Computed values

Calculations on D019 Co3Pt with DFT (r2SCAN) yield a total DOS at the Fermi energy calculated with SOC of 0.51 per eV per atom and a cohesive energy including spin-orbit coupling of 4.87 eV atom⁻¹.

Calculations on LaZn (Pmma) with DFT (r2SCAN) yield a reflectance dip wavelength of 570 nm and a reflectance at the dip minimum of 59 %.